DFT results

Ni2In-type MnCoSi [P63/mmc] was studied in r²SCAN, where its formation energy per atom equals -0.4 eV/atom.

Within LDA, tetragonal ordered InAs0.875Sb0.125 [P-4m2] is found to have a formation energy per atom of -0.2 eV/atom.